aluminum titanium oxide Al4TiO8 [C2/m], Gd_Ti center / r2SCAN with HSE06 band edges (remark: further charges may be stable; 4f levels left out) / transition level above valence band (0/-1) 1.61 eV / transition level below conduction band (0/-1) 2.56 eV